Compound	Space group	Case	Method	Frequency below which heat is carried in 100 nm grains (50%) [cm-1]	Frequency below which heat is carried in 100 nm grains (90%) [cm-1]
Mg2NiO4	Imma	for T = 300 K	r²SCAN+U	137	337
FeS	Cmme	for T = 300 K	r²SCAN+rVV10	70	166
MgIn2Te4	I-4	for T = 600 K	r²SCAN+rVV10	30	57
BiPtScO6	P42nm	for T = 600 K	DFT-r2SCAN	74	174
Ba4Cu3ScO9	Pm-3n	for T = 300 K	DFT-r2SCAN	65	177
ZnAlON	Pca21	for T = 600 K	DFT-r2SCAN	94	325
Zn3BeSe4	I-42m	for T = 300 K	DFT-r2SCAN	62	141
monoclinic CoGe	C2/m	for T = 300 K	DFT-r2SCAN	85	216
Cd3Te2S	P3m1	at 300 K	r²SCAN+rVV10	33	85
Ce2Ac2O7	Fd-3m	at 300 K	DFT-r2SCAN	48	187
Ca3Si2As4	C2/c	for T = 600 K	DFT-r2SCAN	64	130
SmTaO4	P2/c	at 600 K	DFT-r2SCAN	82	421
Mn3SiS2F6	C2	at 300 K	r²SCAN+U	68	297
CdInSbTe	R3m	at 300 K	r²SCAN+rVV10	39	85
Gd3WO6Cl3	P63/m	for T = 600 K	DFT-r2SCAN	51	455
Ga2TeSeS	Cc	for T = 300 K	r²SCAN+rVV10	38	98
BeCdGe2As4	I-4	for T = 300 K	DFT-r2SCAN	59	140
zircon-type ScPO4	-	for T = 600 K	DFT-r2SCAN	151	379
Sr2MnO3F	P4/nmm	for T = 300 K	r²SCAN+U	99	378
Sc3C4	P4/mnc	at 600 K	DFT-r2SCAN	95	210
PdGaTeO6	C2/c	for T = 300 K	DFT-r2SCAN	96	226
WTeSe	P-6m2	at 300 K	r²SCAN+rVV10	73	111
AgCuF6	P312	for T = 300 K	DFT-r2SCAN	78	153
Al2Se3	Cc	at 600 K	DFT-r2SCAN	46	126
ordered Mg0.5Zn0.5F2	Pnc2	for T = 600 K	DFT-r2SCAN	85	251
BaNi2S4	P21/m	for T = 600 K	DFT-r2SCAN	57	203
SrHfO3	R-3	for T = 600 K	DFT-r2SCAN	62	162
hexagonal elpasolite Cs2NaGaF6	-	for T = 300 K	DFT-r2SCAN	38	98
CaMg5As4	P-3m1	for T = 600 K	DFT-r2SCAN	78	215
NaTmS2	R-3m	at 300 K	DFT-r2SCAN	79	162
La2Be2GeO7	P-421m	at 600 K	DFT-r2SCAN	69	254
Ni5O8	C2/m	at 300 K	r²SCAN+U	122	279